Computed values

At the r²SCAN level, ZrTiIr (Imma) shows a cell volume V (Z = 4) of 210.0 Å³. According to LAK, Th4N2Bi2SO (C222, orthorhombic) has a cell volume of 490.7 Å³, a number of atoms in the cell of 20 and a volume per atom of 24.53 Å³. According to r²SCAN, antimony trioxide (P-3m1, trigonal) has a cell volume V of 70.08 Å³, a number of atoms in the cell of 5 and a volume per atom of 14.02 Å³. At the WC level, GaBP2 (P3m1, trigonal) shows a cell volume (Z = 1) of 63.41 Å³ and a volume per atom of 15.85 Å³. According to GGA-PBEsol, KGaTe2 (I-42d) has a volume of the conventional unit cell (Z = 4) of 563.3 Å³ and a volume per atom of 35.20 Å³. According to HSE, PbHg3ZnS5 (R3m, rhombohedral) has a cell volume V (hexagonal axes) of 789.5 Å³ and a number of atoms in the cell of 30. At the r²SCAN level, SnSiGe2O8 (P-1, triclinic) shows a unit cell volume of 115.1 Å³ and a number of formula units Z of 1. At the GGA-PBEsol level, ZrTaSi2 (P21/m) shows a unit cell volume of 128.3 Å³ and a number of atoms in the cell of 8. According to rigid-ion Morse (force field), Mg2ZnO3 (P-3m1, trigonal) has a unit-cell volume (12 atoms) of 133.3 Å³. At the LDA level, LiNaMoO4 (I-4, tetragonal) shows a unit-cell volume of 213.5 Å³ and a number of formula units Z of 2. According to PET-OMat-S (machine-learned potential), Mg2Pt9Ni (P4/mmm, tetragonal) has a unit cell volume (Z = 1) of 182.1 Å³. According to GGA-PBEsol, CdZn3S3Se (R3m, rhombohedral) has a volume of the conventional unit cell (hexagonal axes) of 511.4 Å³, a number of atoms in the cell of 24 and a volume per atom of 21.31 Å³. At the r²SCAN level, Mn3Os (Immm) shows a cell volume V (Z = 4) of 221.0 Å³ and a volume per atom of 13.81 Å³. According to vdW-DF2, Ta2W2Ru (I4/mmm, tetragonal) has a conventional cell volume (Z = 2) of 174.5 Å³. At the GGA-PBEsol level, lutetium nitride (Fm-3m, cubic) shows a cell volume of 104.6 Å³ and a number of formula units Z of 4. At the r2SCAN-L level, Mg6WO8 (Fm-3m, cubic) shows a volume of the conventional unit cell (Z = 4) of 608.7 Å³. At the HSE06+D3 level, spinel mercury chromium sulfide (remark: D3 may have made this false) shows a cell volume V of 1055 Å³, a number of atoms in the cell of 56 and a volume per atom of 18.84 Å³. According to r²SCAN, SrNi2Al3 (Cmcm, orthorhombic) has a unit cell volume (24 atoms) of 414.5 Å³. At the GGA-PBEsol level, Ba2ScMoO6 (Fm-3m, cubic) shows a unit cell volume of 536.5 Å³ and a number of atoms in the cell of 40. At the r2SCAN+rVV10 level, IrPt3 (Pm-3m, cubic) shows a volume of the conventional unit cell of 59.89 Å³ and a number of formula units Z of 1. At the r2SCAN+rVV10 level, Cu2(AsO4)Br (P2_1/m, monoclinic) shows a conventional cell volume of 229.6 Å³ and a number of atoms in the cell of 16. According to GGA-PBEsol, PdScO2 (R-3m, rhombohedral) has a unit cell volume (hexagonal axes) of 153.6 Å³ and a number of atoms in the cell of 12. At the r²SCAN level, Ir2CoGa (Fm-3m) shows a volume of the conventional unit cell of 213.3 Å³, a number of formula units Z of 4 and a volume per atom of 13.33 Å³. At the r²SCAN level, Hf3Ga2Sb (Pbcm) shows a unit cell volume (24 atoms) of 458.4 Å³. According to PET-OMat-S (machine-learned potential), SnGe4SiN8 (C2/m, monoclinic) has a cell volume of 293.6 Å³ and a number of atoms in the cell of 28. At the r²SCAN level, rhodium (Fm-3m, cubic) shows a unit-cell volume of 54.87 Å³ and a number of atoms in the cell of 4. According to PET-OMAD-S (machine-learned potential), 1T-molybdenum diselenide has a volume of the unit cell of 59.20 Å³ and a number of formula units Z of 1. At the GGA-PBEsol level, SrMgHfZrO6 (Pmm2, orthorhombic) shows a cell volume of 140.0 Å³, a number of atoms in the cell of 10 and a volume per atom of 14.00 Å³. According to SevenNet-0 (machine-learned potential), CdGa4Sb4Se (Cm) has a volume of the unit cell of 600.7 Å³ and a number of atoms in the cell of 20. At the HSE level, SrMg2P2O8 (P-3) shows a conventional cell volume (13 atoms) of 186.6 Å³. According to GGA-PBEsol, Ba2HgO3 (R-3m, rhombohedral) has a unit cell volume (hexagonal axes) of 402.4 Å³ and a number of formula units Z of 3. At the optB86b-vdW level, BaBiAu2Te2 (P-3m1, trigonal) shows a conventional cell volume of 368.9 Å³, a number of atoms in the cell of 12 and a volume per atom of 30.74 Å³.